Calculated properties

r2SCAN+SOC predicts that trigonal TaV₅ (#164) has a unit cell volume (6 atoms) of 84.52 Å³. PET-MAD-S 1.6+D3(BJ) (machine-learned potential) predicts that CuAu-ordered InGaP₂ (#115) has a unit-cell volume of 90.17 Å³ and a number of formula units Z of 1. MACE-MPA-0 (machine-learned potential) gives cristobalite-type boron orthophosphate a cell volume V (12 atoms) of 132.8 Å³ and a volume per atom of 11.07 Å³. r2SCAN+U predicts that triclinic Mn₃CrSn₂(PO₄)₆ (#1) has a unit cell volume (Z = 1) of 444.2 Å³. r2SCAN meta-GGA predicts that monoclinic Ba₃Al₆Si₂O₁₆ (#5) has a volume of the conventional unit cell of 811.1 Å³ and a number of atoms in the cell of 54. r2SCAN meta-GGA predicts that monoclinic Y₂Si₅ (#12) has a volume of the unit cell of 586.9 Å³, a number of formula units Z of 4 and a volume per atom of 20.96 Å³. r2SCAN+rVV10 predicts that orthorhombic AcGeBi (#63) has a unit cell volume of 368.0 Å³ and a number of atoms in the cell of 12. r2SCAN meta-GGA gives tetragonal CoSi₂ (cobalt disilicide) (#140) a unit cell volume of 141.9 Å³ and a number of formula units Z of 4. r2SCAN+D3 gives cubic Cr (elemental chromium) (#229) a cell volume V (2 atoms) of 25.36 Å³. r2SCAN meta-GGA gives Pt7Al (Fm-3m) a conventional cell volume of 481.6 Å³ and a number of formula units Z of 4. DFT (PBEsol) predicts that orthorhombic La₅P₄S (#71) has a cell volume of 525.7 Å³ and a number of atoms in the cell of 20. rev-vdW-DF2 gives trigonal WB₂Se₂S₂ (#156) a unit cell volume of 116.7 Å³ and a number of atoms in the cell of 7. r2SCAN+U predicts that Ba3Ni2Tc2O12 (R3m) has a unit-cell volume (hexagonal axes) of 752.4 Å³ and a number of formula units Z of 3. r2SCAN meta-GGA gives rhombohedral Fe₃GaAl (#166) a volume of the unit cell (hexagonal axes, Z = 6) of 409.0 Å³. PET-OMat-S+D3(BJ) (machine-learned potential) gives rhombohedral Hg₂NBr (bromide of Millon's base) (#160) a cell volume V (hexagonal axes) of 289.8 Å³ and a number of atoms in the cell of 12. SOGGA11 gives rhombohedral SrAu₂Cd (#166) a conventional cell volume (hexagonal axes) of 328.1 Å³, a number of formula units Z of 3 and a volume per atom of 27.34 Å³. MACE-MPA-0 (machine-learned potential) predicts that trigonal Ge₅C (#156) has a cell volume (Z = 1) of 115.8 Å³. MS2 gives CuAl2-type iron digermanide a cell volume V of 164.9 Å³ and a number of atoms in the cell of 12. GFN1-xTB (tight binding) predicts that orthorhombic Pb₆Sn₂Se₃Te₅ (#38) has a unit cell volume of 874.0 Å³, a number of formula units Z of 2 and a volume per atom of 27.31 Å³. r2SCAN meta-GGA gives Sc2Au3Ag (P4mm) a unit-cell volume (6 atoms) of 110.2 Å³ and a volume per atom of 18.37 Å³. DFT (PBEsol) predicts that orthorhombic TiNb (#65) has a unit cell volume (Z = 2) of 68.17 Å³ and a volume per atom of 17.04 Å³. AM05 gives La2ZrO2 (I4/mmm) a unit cell volume (Z = 2) of 242.9 Å³. r2SCAN+D3(BJ)-ATM gives SrZnSO5 (C2/c) a cell volume V of 348.2 Å³, a number of formula units Z of 4 and a volume per atom of 10.88 Å³. DFT (PBEsol) predicts that SrAgPd2Ga (I-4m2) has a volume of the unit cell of 203.9 Å³ and a number of atoms in the cell of 10. r2SCAN meta-GGA gives cubic Sc₂Ni₆B (#225) a conventional cell volume (Z = 4) of 423.4 Å³. r2SCAN+rVV10 predicts that tetragonal Ag₂HgSiTe₄ (#121) has a cell volume (Z = 2) of 495.8 Å³ and a volume per atom of 30.99 Å³. PET-OMAD-S+D3(BJ) (machine-learned potential) predicts that GeHfO3 (R3m) has a unit cell volume (hexagonal axes, Z = 3) of 203.9 Å³ and a volume per atom of 13.59 Å³. DFT (PBEsol) gives Pb2Zn3S2Te3 (R3m) a conventional cell volume (hexagonal axes, Z = 3) of 897.8 Å³. r2SCAN+U gives orthorhombic LiCoSbO₄ (#74) a volume of the conventional unit cell of 310.8 Å³ and a number of formula units Z of 4. r2SCAN+U+rVV10 predicts that calcite-type VBO3 (R-3c) has a unit cell volume (hexagonal axes, 30 atoms) of 267.9 Å³. r2SCAN meta-GGA predicts that SrAcRh (Pmmn) has a cell volume V (Z = 2) of 220.7 Å³. r2SCAN meta-GGA gives monoclinic Ca₂GeS₄ (#11) a unit-cell volume (14 atoms) of 322.4 Å³.